{"formula": "Zr6Rh7Al16(110) surface", "sg": "Fm-3m, no. 225", "case": "outermost layer a half layer of Al, subsurface 2 Zr and, on the other side, outermost layer a half layer of Al, subsurface Zr2Rh3Al8", "xc": "DFT (r2SCAN)", "mean surface energy [J/m²]": 1.97, "mean tensile surface stress averaged over directions [N/m]": 2.1}
{"formula": "Y2Co3Ni", "sg": "R-3m", "case": "(01-12) surface, ending in Y over CoNi and, on the other side, ending in 2 Co over Y", "xc": "DFT (r2SCAN)", "mean surface energy [J/m²]": 1.76, "mean tensile surface stress averaged over directions [N/m]": 1.3}